Calculated properties

C₆H₁₅NO₈ (P2₁) was studied in r²SCAN+rVV10 and r²SCAN, where its C44 equals 11.7 GPa, its C55 equals 6.3 GPa, its C66 equals 8.7 GPa, its C15 equals -1.8 GPa, its C25 equals -2.4 GPa and its C35 equals 1.6 GPa.
Within r²SCAN+U, CoPO₄ (Pna2₁) is found to have a specific isochoric heat capacity cv at T = 298 K of 0.639 J/g·K.
Sn₄GeTe₅ (I4/mmm) was studied in hybrid DFT (HSE06), where its calculated Eg (direct) equals 0.281 eV.
Ce_Zn in Mg₂ZnO₃ (Cmc2₁) was studied in r²SCAN with HSE06 band edges (remark: further charges may be stable), where its number of unpaired electrons (q = +2) equals 0.00 and its number of unpaired electrons (q = +1) equals 1.
Within DFT (r2SCAN), a (211)-oriented YMgFe₄ surface (F-43m) is found to have a surface energy σ of 1.69 J m⁻².
brannerite UTi₂O₆ was studied in DFT (r2SCAN), where its maximum atom-resolved spin moment equals 1.969 μB.
Within r²SCAN+rVV10, Ca₅Te₄Se (Immm) is found to have a maximum phonon frequency of 238 cm-1, a highest long-wavelength LO phonon frequency ωLO of 238 cm-1, an average phonon frequency of 131 cm-1, a Debye temperature from the first moment of the phonon density of states of 251 K, a largest phonon DOS gap of 0 cm-1 and a zero-point vibrational energy of 24.3 meV per atom.
Within PBEsol+DMFT, Ni2B (P63/mmc) is found to have a calculated energy band gap of 0.00 eV. In the lab, Ni2B (I4/mcm) shows a band gap of 0 eV (metallic, no gap).
ScNi₂Sb₂ (P4/nmm) was studied in DFT (r2SCAN), where its ρλ product along the least favorable axis equals 27.9 ×10⁻¹⁶ Ω m².
Sc₂CoGa₂ (C2/m) was studied in DFT (r2SCAN), where its C44 equals 71.1 GPa, its C55 equals 61.9 GPa, its C66 equals 50.9 GPa, its C15 equals -2.8 GPa, its C25 equals 17.1 GPa and its C35 equals -7.8 GPa.
In₂SiSTe₂ (I4mm) was studied in DFT-PBEsol, where its formation enthalpy equals -0.16 eV per atom.
MoRh₆Sn (P4/mmm) was studied in DFT (r2SCAN), where its G-modulus equals 130 GPa, its E equals 333 GPa, its transverse contraction ratio equals 0.28, its ρ equals 11.9 g/cm³, its hydrostatic bulk modulus equals 251 GPa and its universal anisotropy index A^U equals 0.24.
Y2VPd9 (P4/mmm) was studied in DFT (r2SCAN), where its minimum Pd–Pd interatomic distance equals 2.71 Å, its nearest-neighbour bond length d(V–Pd) equals 2.71 Å and its nearest-neighbour bond length d(Y–Pd) equals 2.85 Å.
Within hybrid DFT (HSE06), Al2Sn2Se3S (Fmm2) is found to have an atomic volume of 25.9 Å³/atom.
Sb_Bi in Bi₂CuSbO₆ (P2₁/c) (under the most favorable growth conditions for the defect) was studied in r²SCAN with HSE06 band edges, where its defect formation energy E^f for a mid-gap Fermi level equals 1.39 eV.
HfSnS₄ (I-4) was studied in PET-MAD-S 1.6+D3(BJ) (machine-learned potential), where its GH equals 8.58 GPa, its E_VRH equals 21.82 GPa, its elastic stiffness c11 equals 23.20 GPa, its elastic stiffness c12 equals 6.11 GPa, its elastic stiffness c13 equals 18.56 GPa and its elastic stiffness c33 equals 33.30 GPa.